According to r²SCAN, Li2ScInO4 (lithium scandium indium oxide) [#10] has an average volume of lithium atoms by Bader partitioning of 3.2 Å3, an average volume of scandium atoms by Bader partitioning of 8.2 Å3, an average volume of indium atoms by Bader partitioning of 11.3 Å3 and an average volume of oxygen atoms by Bader partitioning of 14.5 Å3.
At the r²SCAN level, a (0 1 1)-oriented surface of Ho3OsO7 (holmium osmium oxide) [#20] shows an E_surf of 1.12 J/m^2.
According to r²SCAN+D3(BJ), C7H5NO5 [#2] (+1.6% biaxial (100) strain at constant perpendicular cell length) (remark: doubtful) has a me* of 3.76 m0.
According to r²SCAN+U, Hf2MoO6 (hafnium molybdenum oxide) [#2] has an effective mass of holes at 19° to the a-axis of 1.3 m0, a hole effective mass at 17 degrees from the direction perpendicular to the ab plane of 1.9 m0 and an effective mass of holes at 12° to the ac-plane normal of 6.4 m0.
According to r²SCAN+rVV10 shifted to the HSE06 gap, Tl3ScNp2Te6 [C2/m] has a static index of refraction (electronic only) of 3.17, an ion-clamped dielectric constant of 10.1, a refractive index n (λ = 589 nm) of 3.46, a long-wavelength refractive-index anisotropy of 0.109, a birefringence Δn at 589 nm of 0.462 and a photon energy at which the direct absorption coefficient reaches 1 μm⁻¹ of 1.56 eV.
According to r²SCAN, ZrRhB4 (zirconium rhodium boride) [#55] has an unscreened Drude plasma energy of 3.15 eV, an unscreened plasma energy (minimum over polarisation directions) of 2.62 eV, an energy of the lowest plasmon mode of 20.98 eV, a solar-weighted absorptance of an optically thick sample of 46 %, a VLT (10 nm film) of 26 % and a hyperbolic window width of 0.00 eV.
At the r²SCAN+rVV10 level, Heusler Co2FeGa(110) on an ilmenite-type CaSnO3(10-14) substrate (remark: this method failed a lab check: work of separation) shows a work of separation (WoS) of 1.49 J/m^2.
At the r²SCAN level, Mg4Sn2Bi intermetallic [#11] shows a Bader partial charge averaged over Mg sites of 1.40 e, a Bader partial charge averaged over Sn sites of -2.12 e and a Bader partial charge averaged over Bi sites of -1.36 e.
At the r²SCAN level, Co5Ir intermetallic [#189] shows an unscreened Drude plasma energy of 5.35 eV, a −Re(ε)/Im(ε) at a wavelength of 633 nm of 0.12, a solar-weighted absorptance of an optically thick sample of 33 %, a VLT (10 nm film) of 11 %, a hyperbolic window width of 0.00 eV and an interband ε2 averaged over 800–2500 nm of 42.
At the r²SCAN level, CoNi6Rh intermetallic [#123] (remark: metallic, and in good metals electrons carry most of the heat) shows a Pugh's ductility index (B/G) of 2.14, a longitudinal sound velocity of 6.08 km/s, a shear wave velocity of 3.26 km/s, a vm of 3.64 km/s, a Debye temperature θD of 486 K and a theoretical minimum κL of 1.4 W/mK.
According to r²SCAN+rVV10 shifted to the HSE06 gap, KCeUS4 (potassium cerium uranium sulfide) [#74] has a n (E ∥ a, λ = 589 nm) of 2.19, a real part of the refractive index for E ∥ b at 589 nm of 2.07 and a n (E ∥ c, λ = 589 nm) of 2.10.
According to PET-OMat-S (machine-learned potential), HfZrO4 (hafnium zirconium oxide) [#7] has a lowest optical phonon frequency at Γ (imaginary shown as negative) of 101.6 cm-1.
According to r²SCAN+U, As2 Co1 O6 [#162] (600 K) has a third-order anharmonic force in classically sampled thermal configurations as a percent of the harmonic force of 14, a percentage contribution of four-phonon processes to the scattering of heat-carrying phonons of 9 and a percentage contribution of tunneling to thermal conductivity of 5.
According to r²SCAN with HSE06 band edges, the hydrogen interstitial in diamond (C) (growth conditions giving the lowest defect formation energy) has an E_f(q = +1, EF = E_VBM) of 4.12 eV, an E_f(q = 0, EF = E_VBM) of 5.66 eV and an E_f(q = -1, EF = E_VBM) of 9.61 eV.
According to GAM, S2 Se2 Sn5 Te1 [#160] (remark: doubtful: it relaxed to a cell whose proportions differ from the given one's by over 8%) has a volume per atom of 33.1 Å³/atom.
According to r²SCAN+rVV10, a (1 0 5)-oriented surface of Ag3InAl2Se6 (silver indium aluminum selenide) [#82] (Ag-terminated, with Se and Ag beneath, from the bulk band edges) has a surface ionisation energy of 5.80 eV.